Simulation summary

Cl6Cs2HgSn (R-3, no. 148), at the lattice parameters of Cs2SnHgBr6 by r2SCAN → softest optical mode frequency at q = 0 (negative if unstable) -72.10 cm^-1
Na4Se4Sn (P-421c, no. 114) by r2SCAN → n (E ⊥ c) 2.115, index of refraction for c-polarized light 2.096
CaMg5Zn2 (Immm) by r2SCAN → net magnetic moment μ 0.0 μ_B/atom
MnRuSi (Cm) by r2SCAN (remark: doubtful) → cell volume per atom 12 Å³/atom
AlSe5Sr2Tb (Cmc21, no. 36), Sr vacancy, under growth conditions most conducive to the defect, on the 4a site at (0, 0.12, 0) by r2SCAN+rVV10 with HSE06 band edges (remark: further charges may be stable) → defect formation energy at the valence band maximum (q = +2) 1.82 eV, defect formation energy at the valence band maximum (q = 0) 2.82 eV, defect formation energy at the valence band maximum (q = -1) 2.90 eV, defect formation energy at the valence band maximum (q = -2) 3.71 eV
EuS2Sn (P21/c, no. 14) by r2SCAN+rVV10 → net magnetic moment μ 1.8 μ_B/atom
K3Cr(CN)6 (P21/c) by r2SCAN → net magnetic moment μ 0.2 μ_B/atom
Al2Cu2Hf2NiRh (P-4m2, no. 115) by r2SCAN → maximum ρλ over the transport axes 13.9 ×10⁻¹⁶ Ω m²
Hf2Ni2Si6WZr (Cm, no. 8) by PBEsol → cell volume per atom 15 Å³/atom
AlScZn4 (C2/m, no. 12) by r2SCAN → unscreened Drude plasma frequency ħω_p 5.91 eV, minimum principal-axis bare plasma energy ħω_p,min 5.32 eV, lowest plasmon energy 13.93 eV, plasmonic figure of merit −ε′/ε″ at 633 nm 0.13, fraction of incident sunlight absorbed by an opaque specimen 36 %, visible light transmittance of a 10 nm film 18 %
AsAuLa (Cm, no. 8) by r2SCAN → density of states at the Fermi level with spin-orbit coupling 0.46 per eV per atom
Cu2FeS4Si (I-42m, no. 121) by r2SCAN → effective mass of electrons 4.20 m_0
MgO6V2 (P21, no. 4) by r2SCAN → a-axis hole effective mass 1.1 m_0, hole effective mass along b 2.9 m_0
ordered NbW0.5Mo0.5 (C2/m, no. 12) by PET-MAD-S 1.6 (machine-learned potential) (remark: without LO-TO splitting) → highest phonon wavenumber at q = 0 (without LO–TO splitting) 215 cm^-1
CuNb2Te4 (Pm) by r2SCAN → absorption cross section per particle volume (C_abs/V) for a small sphere immersed in water, 400 to 700 nm 9.9 μm²/μm³, absorption cross section per particle volume (C_abs/V) for a small sphere immersed in water, 700 to 1350 nm 6.9 μm²/μm³
Br4CsFeTl (P21/m, no. 11) by HSE06 → largest absolute integrated magnetization in any Fe atomic sphere 3.52 Bohr magnetons
At6Cs2LiPu (Fm-3m, no. 225) by HSE06 → theoretical smallest valence-to-conduction band separation at the same k-point 2.47 eV
ordered SrZn2In0.5Al1.5 (P-4m2, no. 115) by r2SCAN → formation energy per atom -0.3 eV atom⁻¹
GePtU (Pnma, no. 62) by r2SCAN → largest local spin moment inside an integration sphere 2.30 Bohr magnetons, energy change from the most favourable altermagnetic order to the most favourable competing order -88 meV per magnetic atom
(11-20)-oriented CuPt-ordered GaAs0.5P0.5 surface by r2SCAN → valence band maximum below the vacuum level 5.3 eV
CrTe2I (C2/m) by r2SCAN+rVV10 → minimum Cr–Te interatomic distance 2.69 Å, minimum Cr–I interatomic distance 2.81 Å
Se5Y2Zr (Cmcm, no. 63) by r2SCAN+rVV10 → electric field gradient Vzz at Y 1.58 ×10²¹ V/m², EFG asymmetry (Y) 0.58, electric field gradient Vzz at Zr 7.38 ×10²¹ V/m², EFG asymmetry (Zr) 0.23, Zr NQCC (absolute value) 31.4 MHz, highest NQR transition frequency for Zr 9.33 MHz
hexagonal BeO(11-20)/rhombohedral RbHoSe2(10-14) by r2SCAN+rVV10 → ideal work of separation (W_sep) 0.376 J m⁻², d_min (film–substrate) 2.55 Å, potential step due to the interface dipole 0.376 eV
HfIrNb2 (F-43m, no. 216) by r2SCAN → theoretical band gap 0.0 eV